Computed values

When PdNi3Si4 [Amm2] (-2% biaxial strain in the (100) plane) is calculated with r²SCAN, the longest Si bond length in the first coordination shell is 2.829 angstrom and the ε_zz (z normal to the (100) plane) is 2.588 %.